Computed values

| formula | symmetry | case | measured | functional | remark | result |
|---|---|---|---|---|---|---|
| chalcopyrite cadmium silicon arsenide | - | - | band gap 1.6 eV | G0W0@HSE06 | - | least direct gap by G0W0 from HSE06 1.66 eV; excess of the least direct gap over the band gap by G0W0 from HSE06 0.00 eV |
| PdAuSn4 | P4/mmm | - | - | DFT-r2SCAN | - | unscreened plasma energy of free electrons 6.77 eV; least unscreened plasma energy over polarisations 6.71 eV; lowest plasmon 13.04 eV; plasmonic quality −ε1/ε2 at 633 nm 1.1; sunlight absorbed by an opaque piece 27 %; daylight through a 10 nm film 25 % |
| PbF2 | Fm-3m | - | a = 5.93 Å (β, fluorite, 298 K) | vdW-DF2 | - | lattice constant a 6.080 Å |
| Y3BiSe6 | P21/m | Se vacancy, site 2e at 0.38 0.25 0.53, in the growth that favours it most | - | r2SCAN+rVV10 with HSE06 band edges | further charges may be stable | formation energy with Fermi level at valence band top (charge +2) -0.86 eV; formation energy with Fermi level at valence band top (charge 0) 1.29 eV |